C6H4BClF3NO2 in C2/c / r2SCAN+D3(BJ) / unit-cell volume: 1677 Å³ / number of atoms in the cell: 144
In2Zn2S5 in R3m / B3LYP / unit-cell volume (hexagonal axes, Z = 3): 635.9 Å³ / volume per atom: 23.55 Å³
ZnCd5O6 in P-4m2 / DFT-HSE06 / unit-cell volume (12 atoms): 228.0 Å³
Zn5S3Te2 in C2 / PET-OMAD-S (machine-learned potential) / unit-cell volume: 447.0 Å³ / number of atoms in the cell: 20 / volume per atom: 22.35 Å³
Cu3AgPt2 in P4/mmm / DFT-HSE06 / unit-cell volume (Z = 1): 83.83 Å³
TiSi7C8 in P3m1 / DFT (LDA) / unit-cell volume (16 atoms): 168.0 Å³ / volume per atom: 10.50 Å³
SnPb2SeS2 in C2/c / DFT-HSE06 / unit-cell volume: 644.9 Å³ / number of atoms in the cell: 24
SnSi2 in P6/mmm / PET-OMAD-S (machine-learned potential) / unit-cell volume (3 atoms): 58.35 Å³
NiZn2ScB in P4/mmm / DFT-r2SCAN / unit-cell volume (5 atoms): 66.75 Å³
V2O5 in C2/m / PBE+D3(BJ) / unit-cell volume (14 atoms): 165.9 Å³ / volume per atom: 11.85 Å³
ordered PbMg2I5.5Br0.5 in Pm / PET-OMat-S+D3(BJ) (machine-learned potential) / unit-cell volume: 634.6 Å³ / number of atoms in the cell: 18
InAl5As3Sb3 in P3m1 / HISS / unit-cell volume (12 atoms): 319.7 Å³